Within r2SCAN, SrZrRuO6 [No. 163] is found to have a local magnetic moment on Ru of 1.13 μB and a local magnetic moment on O of 0.06 μB.

The (001) face of CaLa5Te6 [No. 12] (outermost layer CaLa2, subsurface 3 Te and, on the other side, outermost layer 3 Te, subsurface 3 La) was studied in r2SCAN+rVV10, where its average surface energy equals 1.14 J m⁻² and its average isotropic surface stress (positive = tensile) equals 0.1 N/m.

Within r2SCAN, ZnZrN [P3] is found to have a magnetic moment of 0.00 μ_B/atom.

YCu6O8Cl [No. 225] was studied in HSE06, where its theoretical bandgap equals 0.00 eV.